Compound; Space group; Functional; Unit cell volume [Å³]; Number of formula units Z; Volume per atom [Å³]
intermetallic MgTi₅Ir₆; Immm, #71; DFT (r2SCAN); 357.4; 2; 14.89